compound, symmetry, method, result
rubidium nickel neptunium selenide (RbNiNpSe3), P21/m, r2SCAN+rVV10, conventional cell volume (Z = 2) 346.0 Å³; volume per atom 28.83 Å³
RbGd2Cl7, Cmmm, r²SCAN, conventional cell volume 625.4 Å³; number of formula units Z 2
HgZn3S4, R3m, PET-OMat-S (machine-learned potential), "conventional cell volume (hexagonal axes, 24 atoms) 522.0 Å³"
ytterbium boride (YbB12), Fm-3m, MACE-MPA-0 (machine-learned potential), conventional cell volume 415.9 Å³; number of atoms in the cell 52